Electrons in TiO(SO4) in Pnma was studied in r2SCAN+SOC, where its max. power factor/τ (T = 300 K) equals 27 ×10¹⁰ W/(m K² s), its max. power factor/τ (T = 600 K) equals 36 ×10¹⁰ W/(m K² s) and its max. power factor/τ (T = 900 K) equals 41 ×10¹⁰ W/(m K² s).
Within r2SCAN+SOC, conduction electrons in orthorhombic LiTaO₃ in Pnma is found to have a max. power factor/τ (T = 300 K) of 4.5 ×10¹⁰ W/(m K² s), a max. power factor/τ (T = 600 K) of 12 ×10¹⁰ W/(m K² s) and a max. power factor/τ (T = 900 K) of 21 ×10¹⁰ W/(m K² s).
Free holes in orthorhombic BeGeN₂ in Pna2₁ was studied in HSE06+SOC, where its max. power factor/τ (T = 300 K) equals 13 ×10¹⁰ W/(m K² s), its max. power factor/τ (T = 600 K) equals 38 ×10¹⁰ W/(m K² s) and its max. power factor/τ (T = 900 K) equals 65 ×10¹⁰ W/(m K² s).
Free holes in trigonal Li₂CeN₂ in P3̄m1 was studied in HSE06+SOC, where its max. power factor/τ (T = 300 K) equals 15 ×10¹⁰ W/(m K² s), its max. power factor/τ (T = 600 K) equals 46 ×10¹⁰ W/(m K² s) and its max. power factor/τ (T = 900 K) equals 71 ×10¹⁰ W/(m K² s).
Holes in CaIn2O4 in Cmcm was studied in r2SCAN+SOC, where its max. power factor/τ (T = 300 K) equals 29 ×10¹⁰ W/(m K² s), its max. power factor/τ (T = 600 K) equals 41 ×10¹⁰ W/(m K² s) and its max. power factor/τ (T = 900 K) equals 43 ×10¹⁰ W/(m K² s).
Electrons in PtAs2 in Pa-3 was studied in HSE06+SOC, where its peak relaxation-time-normalized power factor at room temperature with S at least 100 μV K⁻¹ in absolute value equals 5.5 ×10¹⁰ W/(m K² s) and its peak relaxation-time-normalized power factor at 600 K with S at least 100 μV K⁻¹ in absolute value equals 24 ×10¹⁰ W/(m K² s).
Within HSE06, free holes in trigonal Sm₂O₂Se in P3̄m1 is found to have a max. power factor/τ (T = 300 K) of 13 ×10¹⁰ W/(m K² s), a max. power factor/τ (T = 600 K) of 30 ×10¹⁰ W/(m K² s) and a max. power factor/τ (T = 900 K) of 45 ×10¹⁰ W/(m K² s).
Electrons in beta-AgVO3 in Cm was studied in r2SCAN+SOC, where its max. power factor/τ (T = 300 K) equals 10 ×10¹⁰ W/(m K² s), its max. power factor/τ (T = 600 K) equals 20 ×10¹⁰ W/(m K² s) and its max. power factor/τ (T = 900 K) equals 22 ×10¹⁰ W/(m K² s).
Within HSE06+SOC, free holes in tetragonal Ba₂Bi₂O₅ in P4/mmm is found to have a max. power factor/τ (T = 300 K) of 2.2 ×10¹⁰ W/(m K² s), a max. power factor/τ (T = 600 K) of 5.2 ×10¹⁰ W/(m K² s) and a max. power factor/τ (T = 900 K) of 7.9 ×10¹⁰ W/(m K² s).
Electrons in HfB2O5 in P21/c was studied in HSE06+SOC, where its max. power factor/τ (T = 600 K) equals 17 ×10¹⁰ W/(m K² s) and its max. power factor/τ (T = 900 K) equals 24 ×10¹⁰ W/(m K² s).
Electrons in Ca3P6O6N8 in P-3 was studied in r2SCAN+SOC, where its max. power factor/τ (T = 300 K) equals 6.3 ×10¹⁰ W/(m K² s), its max. power factor/τ (T = 600 K) equals 13 ×10¹⁰ W/(m K² s) and its max. power factor/τ (T = 900 K) equals 16 ×10¹⁰ W/(m K² s).
Within HSE06+SOC, free holes in monoclinic In(NO₃)₃ in Cc (remark: The holes are so heavy that they may hop rather than move in bands, which the calculation assumes) is found to have a max. power factor/τ (T = 300 K) of 6.1 ×10¹⁰ W/(m K² s), a max. power factor/τ (T = 600 K) of 4.9 ×10¹⁰ W/(m K² s) and a max. power factor/τ (T = 900 K) of 4.3 ×10¹⁰ W/(m K² s).
Conduction electrons in trigonal CsHgBr₃ in P3₁21 was studied in HSE06+SOC, where its max. power factor/τ (T = 300 K) equals 2.8 ×10¹⁰ W/(m K² s), its max. power factor/τ (T = 600 K) equals 7.8 ×10¹⁰ W/(m K² s) and its max. power factor/τ (T = 900 K) equals 15 ×10¹⁰ W/(m K² s).
Conduction electrons in tetragonal La₂MoO₆ in I4₁/acd was studied in r2SCAN+SOC, where its max. power factor/τ (T = 300 K) equals 7.3 ×10¹⁰ W/(m K² s), its max. power factor/τ (T = 600 K) equals 11 ×10¹⁰ W/(m K² s) and its max. power factor/τ (T = 900 K) equals 14 ×10¹⁰ W/(m K² s).
Within HSE06+SOC, electrons in CaZn2(PO4)2 in P-1 is found to have a max. power factor/τ (T = 300 K) of 3.0 ×10¹⁰ W/(m K² s), a max. power factor/τ (T = 600 K) of 8.2 ×10¹⁰ W/(m K² s) and a max. power factor/τ (T = 900 K) of 15 ×10¹⁰ W/(m K² s).
Free holes in monoclinic ordered ZrTe₀.₅S₁.₅ in C2/m was studied in r2SCAN+SOC (remark: The undoped crystal's own electrons and holes change the coefficient by 10 μV/K or more up to 10¹⁹ per cm³ at 300 K, up to 10²⁰ at 600 K and up to 10²⁰ at 900 K, and the second set's often at heavier doping and lower temperature too. Those values hang on the gap, and on giving electrons and holes the same relaxation time. r2SCAN usually makes a gap too narrow. HSE06 gives these bands a gap of 0.39 eV), where its max. power factor/τ (T = 300 K) equals 8.6 ×10¹⁰ W/(m K² s), its max. power factor/τ (T = 600 K) equals 14 ×10¹⁰ W/(m K² s) and its max. power factor/τ (T = 900 K) equals 16 ×10¹⁰ W/(m K² s).